Within HSE06, CoPtSi4 (space group P4/mmm) (remark: doubtful: it includes the strain energy of another functional's geometry) is found to have a formation energy of -0.43 eV per atom.